Simulation summary

Ag4TlTe3 (P4/mmm); DFT-r2SCAN; net magnetic moment: 0.00 μB per formula unit
WC-type ZrS (P-6m2); DFT-r2SCAN; net magnetic moment: 0.00 μB per formula unit
orthorhombic Ca3AsN; DFT-r2SCAN; net magnetic moment: 0.00 μB per formula unit
TiTaCo4Ni2 (Pmm2); DFT-r2SCAN (remark: doubtful; another spin order may be lower); net magnetic moment: 2.69 μB per formula unit
CrNi2Se4 (Imma); DFT-r2SCAN; net magnetic moment: 2.35 μB per formula unit
Y8FeNi7Bi8 (F-43m); DFT-r2SCAN (remark: the magnetic order is undecided); net magnetic moment: 1.97 μB per formula unit
W4PCl11 (P1); r2SCAN+U+rVV10; net magnetic moment: 0.00 μB per formula unit
NpPb3Li2S6 (C2/m); DFT-r2SCAN; net magnetic moment: 0.00 μB per formula unit